{"formula": "BaNa2SiSe4", "sg": "I-42m", "xc": "r2SCAN", "conventional cell volume [Å³]": 450.2, "number of atoms in the cell": 16, "volume per atom [Å³]": 28.14}
{"formula": "Al6Ir2Nb", "sg": "Fmmm", "xc": "mBEEF", "volume of the conventional unit cell (Z = 4) [Å³]": 520.2}
{"formula": "Au4Ca3Sb2", "sg": "C2/m", "xc": "r2SCAN", "unit cell volume (Z = 2) [Å³]": 440.3}
{"formula": "Th2HgPbN2", "sg": "P4mm", "xc": "r2SCAN", "conventional cell volume [Å³]": 140.8, "number of formula units Z": 1, "volume per atom [Å³]": 23.46}
{"formula": "AgTa3Si", "sg": "Cm", "xc": "r2SCAN", "volume of the unit cell [Å³]": 2693, "number of formula units Z": 32, "volume per atom [Å³]": 16.83}
{"formula": "MnMgO2", "sg": "R-3m", "xc": "r2SCAN+U", "cell volume V (hexagonal axes) [Å³]": 121.8, "number of formula units Z": 3}
{"formula": "GaAlLi2K4P4", "sg": "I222", "xc": "LDA", "volume of the unit cell (24 atoms) [Å³]": 518.5}
{"formula": "NbY4N5", "sg": "C2/m", "xc": "r2SCAN", "cell volume (Z = 2) [Å³]": 271.2}
{"formula": "ZrHfCo4Si4", "sg": "Cmmm", "xc": "LDA", "volume of the conventional unit cell [Å³]": 256.3, "number of atoms in the cell": 20, "volume per atom [Å³]": 12.82}
{"formula": "Au2AgZn", "sg": "P4/mmm", "xc": "MS-B86bl", "conventional cell volume (Z = 1) [Å³]": 65.09}
{"formula": "SnCd3Te4", "sg": "I-42m", "xc": "PET-OMAD-S (machine-learned potential)", "unit cell volume [Å³]": 589.2, "number of formula units Z": 2}
{"formula": "MnCd4Se2Te3", "sg": "Imm2", "xc": "BEEF-vdW", "remark": "not the ground state", "cell volume (Z = 2) [Å³]": 672.9, "volume per atom [Å³]": 33.64}
{"formula": "IrRhNi2Al4", "sg": "R-3m", "xc": "MACE-MPA-0 (machine-learned potential)", "conventional cell volume (hexagonal axes, 24 atoms) [Å³]": 312.8}
{"formula": "SnIr7", "sg": "Fm-3m", "xc": "OFR2", "conventional cell volume (Z = 4) [Å³]": 470.3, "volume per atom [Å³]": 14.70}
{"formula": "WMoS2Se2", "sg": "Cm", "xc": "PBE+D3(BJ)", "cell volume V [Å³]": 444.5, "number of formula units Z": 4}
{"formula": "Cr2Rb3H9", "sg": "R3m", "xc": "r2SCAN", "cell volume V (hexagonal axes) [Å³]": 674.5, "number of atoms in the cell": 42, "volume per atom [Å³]": 16.06}
{"formula": "ZrHfY2P4", "sg": "P2/m", "xc": "r2SCAN", "cell volume V (8 atoms) [Å³]": 161.9}
{"formula": "Al2Ga2NP3", "sg": "Cm", "xc": "MACE-MPA-0 (machine-learned potential)", "cell volume (32 atoms) [Å³]": 572.6, "volume per atom [Å³]": 17.89}
{"formula": "Hg2SnSTe2", "sg": "C2/m", "xc": "MACE-MPA-0 (machine-learned potential)", "unit-cell volume [Å³]": 705.7, "number of formula units Z": 4, "volume per atom [Å³]": 29.40}
{"formula": "NaH2P3O6F6", "sg": "Cc", "xc": "r2SCAN+rVV10", "conventional cell volume (Z = 4) [Å³]": 1014}
{"formula": "Re2Ba3O9", "sg": "R-3m", "xc": "PBE", "unit cell volume (hexagonal axes) [Å³]": 600.2, "number of atoms in the cell": 42}
{"formula": "PdCo3", "sg": "P-3m1", "xc": "PBEsol", "volume of the unit cell [Å³]": 185.5, "number of atoms in the cell": 16}
{"formula": "half-Heusler SnPdHf", "xc": "LDA", "unit-cell volume [Å³]": 241.1, "number of atoms in the cell": 12}
{"formula": "K3B6O10Cl", "sg": "R3m", "xc": "BLYP", "cell volume V (hexagonal axes) [Å³]": 831.6, "number of atoms in the cell": 60}
{"formula": "Ti3S2Se4", "sg": "P3m1", "xc": "LDA", "unit-cell volume (9 atoms) [Å³]": 172.6}
{"formula": "Sn4Cu3Au", "sg": "P2/m", "xc": "PW91", "cell volume (8 atoms) [Å³]": 164.2, "volume per atom [Å³]": 20.53}
{"formula": "Pb2Cs2O3", "sg": "Pnma", "xc": "HSE06", "unit-cell volume [Å³]": 821.5, "number of atoms in the cell": 28}
{"formula": "KRbPo", "sg": "I-4m2", "xc": "LDA", "unit cell volume [Å³]": 288.6, "number of formula units Z": 2, "volume per atom [Å³]": 48.10}
{"formula": "Al2Co", "sg": "P-3m1", "xc": "MEAM (force field)", "remark": "doubtful: it relaxed to a cell whose proportions differ from the given one's by over 8%", "unit cell volume (Z = 1) [Å³]": 41.72}
{"formula": "CdZn2S2Se", "sg": "Cmc21", "xc": "r2SCAN", "cell volume V (Z = 4) [Å³]": 536.0}
{"formula": "Ga4V2Hf", "sg": "I4/mmm", "xc": "r2SCAN", "unit cell volume (Z = 2) [Å³]": 211.2}
{"formula": "PbSrGeO4", "sg": "P212121", "xc": "PBE", "volume of the unit cell (28 atoms) [Å³]": 456.2}